DFT results

r²SCAN run on orthorhombic CaSc₂O₄ (calcium scandate) (Pnma) finished: √⟨u²⟩ per Cartesian component for Ca at 298 K = 0.076 Å, √⟨u²⟩ per Cartesian component for Sc at 298 K = 0.062 Å, √⟨u²⟩ per Cartesian component for O at 298 K = 0.073 Å
r²SCAN run on orthorhombic CrLaS₃ (Pnma) finished: √⟨u²⟩ per Cartesian component for La at 298 K = 0.079 Å, √⟨u²⟩ per Cartesian component for Cr at 298 K = 0.074 Å, √⟨u²⟩ per Cartesian component for S at 298 K = 0.079 Å
r²SCAN run on Ni2Ga3 (P-3m1) finished: √⟨u²⟩ per Cartesian component for Ni at 298 K = 0.072 Å, √⟨u²⟩ per Cartesian component for Ga at 298 K = 0.080 Å
r²SCAN run on monoclinic Cu₄Y₄K₂Se₉ (C2/m) finished: √⟨u²⟩ per Cartesian component for K at 298 K = 0.144 Å, √⟨u²⟩ per Cartesian component for Y at 298 K = 0.092 Å, √⟨u²⟩ per Cartesian component for Cu at 298 K = 0.128 Å, √⟨u²⟩ per Cartesian component for Se at 298 K = 0.095 Å
r2SCAN+U run on trigonal RbFeS₂O₈ (P3̄) finished: √⟨u²⟩ per Cartesian component for Rb at 298 K = 0.145 Å, √⟨u²⟩ per Cartesian component for Fe at 298 K = 0.089 Å, √⟨u²⟩ per Cartesian component for S at 298 K = 0.087 Å, √⟨u²⟩ per Cartesian component for O at 298 K = 0.117 Å
r²SCAN run on BiScO4 (Cmmm) finished: √⟨u²⟩ per Cartesian component for Bi at 298 K = 0.060 Å, √⟨u²⟩ per Cartesian component for Sc at 298 K = 0.068 Å, √⟨u²⟩ per Cartesian component for O at 298 K = 0.083 Å
r²SCAN run on L12 Pt₃Fe finished: √⟨u²⟩ per Cartesian component for Fe at 298 K = 0.073 Å, √⟨u²⟩ per Cartesian component for Pt at 298 K = 0.064 Å
r2SCAN+U run on alpha-NiMoO4 (C2/m) finished: √⟨u²⟩ per Cartesian component for Ni at 298 K = 0.069 Å, √⟨u²⟩ per Cartesian component for Mo at 298 K = 0.063 Å, √⟨u²⟩ per Cartesian component for O at 298 K = 0.089 Å
r2SCAN+rVV10 run on monoclinic CuSe₂Br (P2₁/c) finished: √⟨u²⟩ per Cartesian component for Cu at 298 K = 0.149 Å, √⟨u²⟩ per Cartesian component for Se at 298 K = 0.135 Å, √⟨u²⟩ per Cartesian component for Br at 298 K = 0.150 Å
r²SCAN run on melilite-type CuBa₂Ge₂O₇ finished: √⟨u²⟩ per Cartesian component for Ba at 298 K = 0.102 Å, √⟨u²⟩ per Cartesian component for Cu at 298 K = 0.104 Å, √⟨u²⟩ per Cartesian component for Ge at 298 K = 0.082 Å, √⟨u²⟩ per Cartesian component for O at 298 K = 0.126 Å
r²SCAN run on tetragonal Cr₄AlPdS₈ (I4̄m2) finished: √⟨u²⟩ per Cartesian component for Pd at 298 K = 0.098 Å, √⟨u²⟩ per Cartesian component for Al at 298 K = 0.080 Å, √⟨u²⟩ per Cartesian component for Cr at 298 K = 0.078 Å, √⟨u²⟩ per Cartesian component for S at 298 K = 0.080 Å
r²SCAN run on tetragonal AlCo₄Fe₃ (P4/mmm) finished: √⟨u²⟩ per Cartesian component for Fe at 298 K = 0.057 Å, √⟨u²⟩ per Cartesian component for Co at 298 K = 0.057 Å, √⟨u²⟩ per Cartesian component for Al at 298 K = 0.063 Å
r²SCAN run on SrCuAs (P63/mmc) finished: √⟨u²⟩ per Cartesian component for Sr at 298 K = 0.091 Å, √⟨u²⟩ per Cartesian component for Cu at 298 K = 0.096 Å, √⟨u²⟩ per Cartesian component for As at 298 K = 0.085 Å
r²SCAN run on orthorhombic PdSrO₃ (Cmcm) finished: √⟨u²⟩ per Cartesian component for Sr at 298 K = 0.070 Å, √⟨u²⟩ per Cartesian component for Pd at 298 K = 0.053 Å, √⟨u²⟩ per Cartesian component for O at 298 K = 0.072 Å
r²SCAN run on Ba2CaPd3O6 (Fmmm) finished: √⟨u²⟩ per Cartesian component for Ba at 298 K = 0.138 Å, √⟨u²⟩ per Cartesian component for Ca at 298 K = 0.095 Å, √⟨u²⟩ per Cartesian component for Pd at 298 K = 0.086 Å, √⟨u²⟩ per Cartesian component for O at 298 K = 0.103 Å
r²SCAN run on orthorhombic WZr₃N₆ (Cmc2₁) finished: √⟨u²⟩ per Cartesian component for Zr at 298 K = 0.061 Å, √⟨u²⟩ per Cartesian component for W at 298 K = 0.054 Å, √⟨u²⟩ per Cartesian component for N at 298 K = 0.073 Å
r²SCAN run on monoclinic DyTaO₄ (dysprosium tantalate) (P2/c) finished: √⟨u²⟩ per Cartesian component for Dy at 298 K = 0.061 Å, √⟨u²⟩ per Cartesian component for Ta at 298 K = 0.055 Å, √⟨u²⟩ per Cartesian component for O at 298 K = 0.075 Å